First-principles data

We ran r²SCAN+rVV10 on TlCs₂TeSe (P2₁/m) and found that its colour CIELAB (L*) is 50, its colour CIELAB (a*) is -4, its colour CIELAB (b*) is -6 and its colour CIELAB (C*) is 7.